Calculated properties

formula; symmetry; theory; remark; result
BaCu2GeS4; P3_121, No. 152; DFT (r2SCAN); signs depend on the cell's orientation; second-harmonic coefficient (d11) -2.17 pm/V
zinc-blende AlP; -; DFT (r2SCAN); signs depend on the cell's orientation; second-harmonic coefficient (d14) 16.2 pm/V
Mg2ZnO3; Cmc2_1, No. 36; DFT (r2SCAN); signs depend on the cell's orientation; "second-harmonic coefficient (d33) -4.13 pm/V; second-harmonic coefficient (d31) 1.18 pm/V; second-harmonic coefficient (d32) 1.07 pm/V"
InSe3; P1, No. 1; DFT (r2SCAN); signs depend on the cell's orientation; "second-harmonic coefficient (d12) 22.1 pm/V; second-harmonic coefficient (d13) -20.6 pm/V; second-harmonic coefficient (d14) -14.0 pm/V; second-harmonic coefficient (d16) -2.93 pm/V"
GaNb(PO4)2(SO4); Cc, No. 9; DFT (r2SCAN); signs depend on the cell's orientation; "second-harmonic coefficient (d33) -3.21 pm/V; second-harmonic coefficient (d31) 2.03 pm/V; second-harmonic coefficient (d11) 2.01 pm/V; second-harmonic coefficient (d12) -1.99 pm/V; second-harmonic coefficient (d32) 1.63 pm/V; second-harmonic coefficient (d13) -1.23 pm/V"
La2Zr2O7; Cmc2_1, No. 36; DFT (r2SCAN); signs depend on the cell's orientation; "second-harmonic coefficient (d33) 1.14 pm/V; second-harmonic coefficient (d31) -1.05 pm/V; second-harmonic coefficient (d32) -0.24 pm/V"
Sr3LaNb3O12; R3, No. 146; DFT (r2SCAN); signs depend on the cell's orientation; "second-harmonic coefficient (d11) 1.67 pm/V; second-harmonic coefficient (d33) -1.65 pm/V; second-harmonic coefficient (d31) -0.97 pm/V; second-harmonic coefficient (d22) 0.39 pm/V"
Y3MgAlS7; P6_3, No. 173; DFT (r2SCAN); signs depend on the cell's orientation; "second-harmonic coefficient (d33) -10.2 pm/V; second-harmonic coefficient (d31) 0.42 pm/V"
BaSrTeSe; R3m, No. 160; DFT (r2SCAN); signs depend on the cell's orientation; "second-harmonic coefficient (d33) 1.51 pm/V; second-harmonic coefficient (d22) 1.35 pm/V; second-harmonic coefficient (d31) -0.84 pm/V"
CaNiO3; P63mc; DFT (r2SCAN); signs depend on the cell's orientation; "second-harmonic coefficient (d33) -14.7 pm/V; second-harmonic coefficient (d31) 0.19 pm/V"
Zn2SnSe4; I-42m, No. 121; DFT (r2SCAN); signs depend on the cell's orientation; second-harmonic coefficient (d14) -51.9 pm/V
SrLaMgNbO6; I-4, No. 82; DFT (r2SCAN); signs depend on the cell's orientation; "second-harmonic coefficient (d31) -3.04 pm/V; second-harmonic coefficient (d14) 1.17 pm/V"
SrCaMgSi2O7; P2_1, No. 4; DFT (r2SCAN); signs depend on the cell's orientation; "second-harmonic coefficient (d23) 0.14 pm/V; second-harmonic coefficient (d22) 0.08 pm/V; second-harmonic coefficient (d16) -0.08 pm/V; second-harmonic coefficient (d14) 0.04 pm/V"
SnV4O12; C2, No. 5; DFT (r2SCAN); signs depend on the cell's orientation; "second-harmonic coefficient (d22) -5.90 pm/V; second-harmonic coefficient (d23) -2.73 pm/V; second-harmonic coefficient (d16) -2.43 pm/V; second-harmonic coefficient (d14) 0.40 pm/V"
Cu2CdSiSe3S; Cm; DFT (r2SCAN); signs depend on the cell's orientation; "second-harmonic coefficient (d32) 34.2 pm/V; second-harmonic coefficient (d31) -14.0 pm/V; second-harmonic coefficient (d33) 10.9 pm/V; second-harmonic coefficient (d13) -2.13 pm/V; second-harmonic coefficient (d12) 0.74 pm/V; second-harmonic coefficient (d11) -0.33 pm/V"
stannite-type CuZn2InSe4; -; DFT (r2SCAN); signs depend on the cell's orientation; second-harmonic coefficient (d14) 27.8 pm/V